When NiC2N2SeS [Cm] is calculated with r2SCAN+rVV10, the mean distance from S to its nearest neighbour is 1.640 Å and the mean distance from Se to its nearest neighbour is 1.793 Å.